## CaMo2As2 in I4/mmm, No. 139
vdW-DF results
density of electronic states g(E) within roughly 0.2 eV on either side of the Fermi level: 0.702 states/eV per atom

## delta-AuSn in P63/mmc, No. 194, P = 4 GPa
PBE+D3(BJ) results
density of electronic states g(E) within roughly 0.2 eV on either side of the Fermi level: 0.322 states/eV per atom
mean Fermi velocity ⟨v_F⟩: 11.52 10⁵ m/s

## D022 NbPd3, [001]–[110] shear strain: +3.6%
DFT (PBE) results
density of electronic states g(E) within roughly 0.2 eV on either side of the Fermi level: 0.493 states/eV per atom
mean Fermi velocity ⟨v_F⟩: 4.415 10⁵ m/s
ΔE vs. the undeformed cell: 6.792 meV/atom
shear stress: 3.877 GPa

## CsCl-type YRh
DFT (PBEsol) results
remark: doubtful
density of electronic states g(E) within roughly 0.2 eV on either side of the Fermi level: 0.357 states/eV per atom
mean Fermi velocity ⟨v_F⟩: 3.721 10⁵ m/s

## heazlewoodite (nickel subsulfide)
DFT (PBE) results
density of electronic states g(E) within roughly 0.2 eV on either side of the Fermi level: 0.388 states/eV per atom

## SnTe in R-3m, on the lattice of GeTe
DFT (LDA) results
remark: doubtful
density of electronic states g(E) within roughly 0.2 eV on either side of the Fermi level: 0.135 states/eV per atom

## cubic trivanadium silicide
AM05 results
density of electronic states g(E) within roughly 0.2 eV on either side of the Fermi level: 1.474 states/eV per atom

## Ge2SbGaTe5 in P3m1, No. 156
DFT (LDA) results
density of electronic states g(E) within roughly 0.2 eV on either side of the Fermi level: 0.271 states/eV per atom